Calculated properties

[Boltzmann equation in the hybrid HSE06] Co4Nb2O9 (P-3c1), temperature: 300 (remark: without scattering by spins): direction-averaged lattice thermal conductivity κ_lat at 300 K from the HSE06 phonon BTE = 4.03 W m-1 K-1, κL along the lowest-κ direction at 300 K (HSE06, BTE) = 4.00 W m-1 K-1, ratio of maximum to minimum directional lattice thermal conductivity at 300 K from the Boltzmann transport equation with HSE06 = 1.02